Simulation summary

| Crystal | Symmetry | System | Functional | Work function [eV] |
|---|---|---|---|---|
| Heusler Pd2ZrAl | Fm-3m | (111) surface, ending in Pd over Al | DFT-r2SCAN | 4.1 |
| Y$_2$PdCuAl$_4$ | #38 | (001) slab, Y termination above 2 Al and Pd | DFT-r2SCAN | 2.9 |